{"formula": "CsRb5Au2C8N8", "sg": "P1", "xc": "r²SCAN", "unit cell volume [Å³]": 548.2, "number of formula units Z": 1}
{"formula": "CaTiN2", "sg": "P4/nmm", "xc": "r²SCAN", "cell volume (Z = 2) [Å³]": 107.5}